When CdTiBr6 (R-3, no. 148) is calculated with r2SCAN+rVV10, the cell volume (hexagonal axes, Z = 3) is 656.7 Å³ and the volume per atom is 27.36 Å³. We ran r2SCAN on NbAuSn2 (Pmma, no. 51) and found that its volume of the unit cell is 182.4 Å³, its number of atoms in the cell is 8 and its volume per atom is 22.80 Å³. When C10H20MoN2O2 (P-1) is calculated with r2SCAN+rVV10, the unit cell volume (70 atoms) is 569.8 Å³. When Sc6NbAl5 (Immm, no. 71) is calculated with r2SCAN, the unit-cell volume (24 atoms) is 470.6 Å³. We ran SevenNet-0 (machine-learned potential) on MnAg7 (I4/mmm, no. 139) (remark: doubtful) and found that its cell volume V (Z = 2) is 283.5 Å³. We ran r2SCAN on ZrGa2 (P63/mmc, no. 194) and found that its volume of the conventional unit cell is 204.1 Å³ and its number of atoms in the cell is 12. When Na2Li6MnO6 (P63cm) is calculated with PBE+U, the conventional cell volume is 330.3 Å³ and the number of formula units Z is 2. We ran r2SCAN on Fe3Zn5 (Cmmm, no. 65) and found that its conventional cell volume is 205.0 Å³, its number of formula units Z is 2 and its volume per atom is 12.81 Å³.